TiMo2Ni9 [Fmmm] was studied in DFT-PBEsol, where its unit cell volume equals 547.2 Å³ and its number of formula units Z equals 4.

Within DFT-r2SCAN, AlNiSc$_4$Si$_4$ [Pmmn] is found to have a unit cell volume of 342.6 Å³ and a number of formula units Z of 2.

Within DFT-HSE06, AlSc$_2$Zn [Fm$\bar{3}$m] is found to have a cell volume V of 305.7 Å³, a number of atoms in the cell of 16 and a volume per atom of 19.10 Å³.

vacancy-ordered double perovskite cesium chlorostannate was studied in PET-OMAD-S (machine-learned potential), where its unit cell volume equals 1108 Å³ and its number of atoms in the cell equals 36.

Ag2TeI6 [R-3] was studied in PET-OMat-S+D3(BJ) (machine-learned potential), where its unit cell volume (hexagonal axes, 27 atoms) equals 929.7 Å³.

CoFe$_4$ [R$\bar{3}$m] was studied in DFT-PBE, where its cell volume (hexagonal axes, Z = 3) equals 173.3 Å³.

Within DFT-r2SCAN, AlAuMg [F$\bar{4}$3m] is found to have a unit cell volume of 237.1 Å³ and a number of atoms in the cell of 12.

Within DFT (LDA), TlIO3 [R3m] is found to have a unit cell volume (hexagonal axes, Z = 3) of 246.1 Å³.

Within r2SCAN+rVV10, Cl$_6$Cs$_4$Sr [R$\bar{3}$c] is found to have a volume of the unit cell (hexagonal axes) of 2458 Å³, a number of atoms in the cell of 66 and a volume per atom of 37.24 Å³.

Within DFT-r2SCAN, Sr2GdRuO6 [P21/c] is found to have a cell volume V (20 atoms) of 279.0 Å³.

Within DFT-r2SCAN, B$_2$Co$_4$IrW [P2$_1$/m] is found to have a cell volume V of 164.2 Å³ and a number of formula units Z of 2.

Within DFT-HSE06, TaO(PO4) [Cc] is found to have a volume of the unit cell of 364.0 Å³ and a number of formula units Z of 4.